Compound, Symmetry, System, Method, Remark, Result
cubic Sc3Zn3O, Fd-3m, -, r2SCAN, -, volume 15.3 Å³ per atom
orthorhombic ZrGeTeSe3, Cmc21, for T = 300 K, r²SCAN+rVV10, -, κ_L along a 9.9 W/m-K; κ_ph ∥ b 1.1 W/m-K; LTC along the c-axis 3.3 W/m-K
cubic Fr2LiIr(CN)6, Fm-3m, -, r²SCAN + SOC, -, valence-band spin splitting 0.00 meV; linear-in-k valence-band spin-splitting parameter 0.00 eV Å; spin-splitting energy ΔE (CB) 0.00 meV; conduction band spin splitting parameter α_c 0.00 eV Å
monoclinic ordered CuBSe0.5S1.5, C2, -, r2SCAN, -, effective LO phonon energy ħω_LO 61 meV
Zr2NiP, Amm2, -, r2SCAN, -, imaginary part of the interband dielectric function at 0.5 eV 39; imaginary part of the interband dielectric function at 0.75 eV 42; imaginary part of the interband dielectric function at 1 eV 35; imaginary part of the interband dielectric function at 1.25 eV 20; imaginary part of the interband dielectric function at 1.5 eV 22; imaginary part of the interband dielectric function at 2 eV 22
monoclinic LaSc3Te6, P21/m, -, r²SCAN+rVV10, -, bulk modulus K 54 GPa
Sr2Ca2Bi2O, I4/mmm, -, r²SCAN+rVV10, -, effective mass of holes in the a–b plane 0.24 m₀; hole effective mass along [001] 2.0 m₀
monoclinic ordered CoPSe0.5S0.5, P21, -, r²SCAN+rVV10, doubtful, harmonic mean of the directional hole effective masses 0.449 m₀
orthorhombic SrPtGa3, Cmcm, -, r2SCAN, -, number of electrons in occupied 5d states per Pt atom 9.1; band center ε_5d − E_F of occupied Pt states -3.52 eV; number of electrons in occupied 4s states per Ga atom 1.2; band center ε_4s − E_F of occupied Ga states -6.38 eV; number of electrons in occupied 4p states per Ga atom 2.3; band center ε_4p − E_F of occupied Ga states -3.19 eV
Nb4SnC2P, P-6m2, -, r2SCAN, -, (ρλ)_max (worst transport axis) 22.7 ×10⁻¹⁶ Ω m²
rhombohedral ordered Na0.8Li0.2I, R-3m, -, r2SCAN, -, volume 32.2 Å³ per atom
chalcopyrite CdSiAs2, I-42d, electrons, r²SCAN + SOC, -, Seebeck coefficient at 900 K and a carrier concentration of 1e+18 cm⁻³ -373 uV/K; Seebeck coefficient at 900 K and a carrier concentration of 1e+19 cm⁻³ -216 uV/K; Seebeck coefficient at 900 K and a carrier concentration of 1e+20 cm⁻³ -180 uV/K
Bi4Ru2O11, P-1, "(001) surface, ending in half a plane of O over O", r2SCAN, -, sphere-integrated magnetisation of the outermost ruthenium atoms 1.15 μB
trigonal Ba3Sc2WO9, P-3m1, for T = 600 K, r2SCAN, -, median phonon mean free path for heat conduction 11 nm; thermal-conductivity-weighted median phonon group velocity 2.9 km s⁻¹; median relaxation time of heat-carrying phonons 3.8 ps
tetragonal KTaF6, P42/mcm, -, r2SCAN, -, in-plane electron effective mass m*_ab 32 m₀
monoclinic Mo3RuCN, C2, -, optB88-vdW, -, DOS within ~0.4 eV of E_F 0.666 states/eV per atom